According to r2SCAN meta-GGA, Gd2GeB2O8 (No. 60) (T = 300 K) has a 50% thermal conductivity accumulation frequency at 100 nm grain size of 75 1/cm and a 90% thermal conductivity accumulation frequency at 100 nm grain size of 346 1/cm.

At the r2SCAN+rVV10 level, CaLa2Te4 (I-42d) (at 300 K) shows a 50% thermal conductivity accumulation frequency at 100 nm grain size of 43 1/cm and a 90% thermal conductivity accumulation frequency at 100 nm grain size of 110 1/cm.

At the r2SCAN+rVV10 level, ordered Ba0.5Ca0.5Te (No. 166) (T = 300 K) shows a 50% thermal conductivity accumulation frequency at 100 nm grain size of 54 1/cm and a 90% thermal conductivity accumulation frequency at 100 nm grain size of 94 1/cm.

At the r2SCAN+U level, ZnCo4O8 (C2/m) (at 600 K) shows a 50% thermal conductivity accumulation frequency at 100 nm grain size of 193 1/cm and a 90% thermal conductivity accumulation frequency at 100 nm grain size of 387 1/cm.

At the r2SCAN meta-GGA level, BaTe3O7 (No. 14) (T = 300 K) shows a 50% thermal conductivity accumulation frequency at 100 nm grain size of 37 1/cm and a 90% thermal conductivity accumulation frequency at 100 nm grain size of 284 1/cm.